DFT results

Q: What does r²SCAN give for LaAgAl in Imm2?
A: The principal component of the electric field gradient at the silver site is 15.6 ×10²¹ V/m², the Ag quadrupolar asymmetry parameter η_Q is 0.15, the principal component of the electric field gradient at the aluminum site is 0.72 ×10²¹ V/m², the Al quadrupolar asymmetry parameter η_Q is 0.54, the unsigned quadrupole coupling constant (QCC) of Al is 2.57 MHz and the position of the highest-frequency peak in the aluminum NQR spectrum is 0.733 MHz.

Q: What does HSE06+SOC give for LaAs2 in P21/c?
A: The undoped Seebeck coefficient along the third-best conducting direction at room temperature is -376 μV K⁻¹, the undoped Seebeck coefficient along the third-best conducting direction at 600 K is -214 μV K⁻¹ and the undoped Seebeck coefficient along the third-best conducting direction at 900 K is -136 μV K⁻¹.

Q: What does r²SCAN give for Rh5NbZr2 in #55?
A: The electron occupation of the 4d subshell per zirconium atom is 2.9, the mean energy of the filled zirconium 4d states measured from the Fermi level is -3.22 eV, the electron occupation of the 4d subshell per niobium atom is 3.9, the mean energy of the filled niobium 4d states measured from the Fermi level is -3.47 eV, the electron occupation of the 4d subshell per rhodium atom is 8.3 and the mean energy of the filled rhodium 4d states measured from the Fermi level is -3.04 eV.

Task: estimate the r²SCAN+rVV10 result for NpLiRb2Cl6 in #225.
Answer: J_s 0.16 T

Q: What does r²SCAN give for InZn2Pd in #194?
A: The absorption cross section per unit volume of a small sphere in water from 400 to 700 nm is 11 μm²/μm³ and the absorption cross section per unit volume of a small sphere in water from 700 to 1350 nm is 5.7 μm²/μm³.

Q: What does r²SCAN give for Ba2CaPt2 in Immm?
A: The average Bader volume per Ba atom is 30.6 Å^3, the average Bader volume per Ca atom is 17.5 Å^3 and the average Bader volume per Pt atom is 38.1 Å^3.

Task: estimate the r²SCAN result for the CsCl-type RhY(100) surface (top layer half a layer of Y, then Rh).
Answer: half the trace of the surface stress tensor (tensile positive) 3.4 N/m

Q: What does r²SCAN+U give for Cu5Mn2(PO4)4(OH)2 in P-1?
A: The hole effective mass m_h* at 7° from [010] is 19 m_e.